When orthorhombic ordered Mg1.5Zn0.5Au (Cmmm, #65) is calculated with DFT (PBEsol), the unit-cell volume (12 atoms) is 206.9 Å³.
When monoclinic GaLi2N4ScSr2 (P21, #4) is calculated with DFT (r2SCAN), the cell volume is 278.0 Å³ and the number of atoms in the cell is 20.
We ran rVV10 on orthorhombic C10H6As4S4 (Fmmm, #69) and found that its volume of the conventional unit cell is 1564 Å³ and its number of atoms in the cell is 96.
When Mg5OSe4 (Immm) is calculated with DFT (r2SCAN), the conventional cell volume (Z = 2) is 362.5 Å³.
When Hg2AlGa3Se4 (Cm) is calculated with DFT (PBEsol), the conventional cell volume is 530.4 Å³ and the number of atoms in the cell is 20.
We ran rVV10 on monoclinic Ga2STe (C2/m, #12) and found that its unit cell volume is 442.3 Å³, its number of formula units Z is 4 and its volume per atom is 27.65 Å³.
We ran PET-MAD-S 1.6 (machine-learned potential) on tetragonal CsI3Pb (P4/mbm, #127) and found that its unit-cell volume (10 atoms) is 492.2 Å³.
We ran DFT (r2SCAN) on LaAlSi (P-6m2) and found that its cell volume (Z = 1) is 69.36 Å³ and its volume per atom is 23.12 Å³.
When orthorhombic PdPt3Si4Ti2Zr2 (Fmm2, #42) is calculated with DFT (r2SCAN), the unit cell volume (48 atoms) is 857.1 Å³.
We ran SOGGA11 on Al8P5As3 (Pm) and found that its conventional cell volume (16 atoms) is 339.9 Å³.
When cubic As3Ga4N (P-43m, #215) is calculated with GFN1-xTB (tight binding), the unit cell volume is 166.8 Å³, the number of atoms in the cell is 8 and the volume per atom is 20.85 Å³.
We ran DFT (r2SCAN) on Ba4Y3LuO10 (Cm) and found that its unit cell volume (Z = 2) is 662.4 Å³ and its volume per atom is 18.40 Å³.
When triclinic CrFe4Mn2 (P1, #1) is calculated with DFT (r2SCAN), the unit cell volume is 174.0 Å³ and the number of formula units Z is 2.
We ran DFT (r2SCAN) on orthorhombic Ag3Se4Te (Pmn21, #31) and found that its conventional cell volume is 447.6 Å³, its number of atoms in the cell is 16 and its volume per atom is 27.97 Å³.
We ran MACE-MPA-0+D3(BJ) (machine-learned potential) on monoclinic Cd2O4Si (C2/m, #12) and found that its volume of the conventional unit cell is 152.5 Å³ and its number of atoms in the cell is 14.
We ran DFT (r2SCAN) on monoclinic AsAuGe (C2, #5) and found that its unit-cell volume is 261.4 Å³, its number of formula units Z is 4 and its volume per atom is 21.78 Å³.
We ran DFT (PBEsol) on tetragonal As4MgNa4Zn3 (I-42m, #121) and found that its volume of the unit cell (24 atoms) is 493.7 Å³.
When tetragonal Al2CuNi (P4/mmm, #123) is calculated with DFT (PBE), the unit-cell volume is 50.87 Å³ and the number of formula units Z is 1.
We ran DFT (r2SCAN) on tetragonal AuTaZr (P4/nmm, #129) and found that its conventional cell volume is 115.2 Å³ and its number of formula units Z is 2.
When CoAl12 (Im-3) is calculated with MACE-MPA-0 (machine-learned potential), the unit-cell volume is 413.7 Å³ and the number of atoms in the cell is 26.
When orthorhombic Al2S2Se2Sr (Cccm, #66) is calculated with DFT (r2SCAN), the volume of the unit cell (28 atoms) is 712.6 Å³.
We ran DFT (r2SCAN) on trigonal Co6NiSn2Ta2 (P3m1, #156) and found that its conventional cell volume (11 atoms) is 149.3 Å³.
When monoclinic B2N2SSc8Se3 (C2/m, #12) is calculated with DFT (PBEsol), the unit-cell volume is 504.6 Å³, the number of formula units Z is 2 and the volume per atom is 15.77 Å³.
We ran rVV10 on rhombohedral As3ScTe6 (R3m, #160) and found that its unit-cell volume (hexagonal axes, Z = 3) is 892.0 Å³ and its volume per atom is 29.73 Å³.
We ran DFT (r2SCAN) on trigonal As3Be2Li3Zn (P3m1, #156) and found that its conventional cell volume is 137.8 Å³ and its number of atoms in the cell is 9.
When Zn2Sn2P3Sb (P1) is calculated with DFT (PBEsol), the cell volume is 193.8 Å³ and the number of formula units Z is 1.
When tetragonal Ge2Si2TaW (P4/mmm, #123) is calculated with DFT (r2SCAN), the unit cell volume is 88.21 Å³ and the number of formula units Z is 1.
We ran RPBE+SOC on rock-salt NbC (Fm-3m) and found that its cell volume (8 atoms) is 91.22 Å³.
When rhombohedral B2BaO6Si (R-3, #148) is calculated with DFT (r2SCAN), the volume of the unit cell (hexagonal axes) is 330.6 Å³ and the number of formula units Z is 3.
We ran hybrid DFT (HSE06) on orthorhombic O4PtSn (Cmmm, #65) and found that its unit-cell volume (Z = 2) is 136.4 Å³.
We ran hybrid DFT (HSE06) on monoclinic ORbTl (C2/m, #12) and found that its volume of the unit cell (Z = 4) is 314.1 Å³ and its volume per atom is 26.18 Å³.
We ran DFT (PBEsol) on wurtzite BeTe and found that its unit-cell volume is 88.34 Å³, its number of formula units Z is 2 and its volume per atom is 22.08 Å³.